Computed values

crystal, symmetry, method, result
NaTe, "P6₃/mmc, hexagonal", PET-MAD-S 1.6 (machine-learned potential), unit cell volume 128.2 Å³; number of atoms in the cell 4; volume per atom 32.06 Å³
CaLuMn₄Si₄, "P4/mmm, tetragonal", r²SCAN, unit cell volume 167.8 Å³; number of atoms in the cell 10
gamma-In2Se3, P61, r²SCAN+rVV10, unit cell volume (Z = 6) 866.1 Å³
Cs₂SrCaI₆, "Fm-3m, cubic", PET-MAD-S 1.6 (machine-learned potential), unit cell volume 1989 Å³; number of formula units Z 4
YScIn2N4, I-4m2, PET-MAD-S 1.6 (machine-learned potential), unit cell volume 205.1 Å³; number of formula units Z 2
TaSi3Ge4, P-43m, LDA, unit cell volume 176.3 Å³; number of atoms in the cell 8; volume per atom 22.04 Å³
FeNi₂W, "P4/mmm, tetragonal", GGA-PBEsol, unit cell volume 45.64 Å³; number of formula units Z 1
Ca₄BiSbO, "I4mm, tetragonal", revPBE+D3(BJ), unit cell volume 354.7 Å³; number of formula units Z 2
Ca₂CdSi, "Fm-3m, cubic", vdW-DF-cx, unit cell volume (Z = 4) 387.4 Å³; volume per atom 24.21 Å³
Ag₃Cu₃Sn₂, "Pm, monoclinic", GGA-PBEsol, unit cell volume 128.6 Å³; number of atoms in the cell 8
ZnAsO₂F, "P1, triclinic", HSE06+D3, unit cell volume (Z = 2) 143.4 Å³
Sc₃In₂GaN₆, "P3m1, trigonal", GGA-PBEsol, unit cell volume (Z = 1) 168.0 Å³; volume per atom 14.00 Å³
In₄S₅, "P-3m1, trigonal", GGA-PBEsol, unit cell volume 199.8 Å³; number of atoms in the cell 9; volume per atom 22.20 Å³
La₅Si, "Cmmm, orthorhombic", GGA-PBEsol, unit cell volume 353.5 Å³; number of atoms in the cell 12; volume per atom 29.46 Å³
AuVO₄, "C2/c, monoclinic", HSE, unit cell volume 427.7 Å³; number of formula units Z 4
ScAg5, Amm2, SevenNet-l3i5 (machine-learned potential), unit cell volume 221.2 Å³; number of formula units Z 2